DFT results

Co3 Fe8 O16 Zn1 (space group P1, triclinic) by derived from displacements and Berry phases for the dielectric response (r2SCAN+U) => lowest IR-active phonon frequency 164 cm^-1